[r2SCAN+rVV10] C7HClKNO4 in P21/c, No. 14: avg. Bader vol. (K) = 19.8 Å3, avg. Bader vol. (C) = 7.8 Å3, avg. Bader vol. (O) = 17.0 Å3, avg. Bader vol. (N) = 20.8 Å3, avg. Bader vol. (H) = 1.5 Å3, avg. Bader vol. (Cl) = 27.8 Å3
[r2SCAN meta-GGA] Au3Cd in I4/mmm: avg. Bader vol. (Au) = 19.1 Å3, avg. Bader vol. (Cd) = 14.9 Å3
[r2SCAN meta-GGA] Pt4AuZn in P4/mmm, No. 123: avg. Bader vol. (Pt) = 16.4 Å3, avg. Bader vol. (Au) = 16.1 Å3, avg. Bader vol. (Zn) = 9.9 Å3
[r2SCAN meta-GGA] Zr2Ag3 in P4/nmm: avg. Bader vol. (Zr) = 16.9 Å3, avg. Bader vol. (Ag) = 20.8 Å3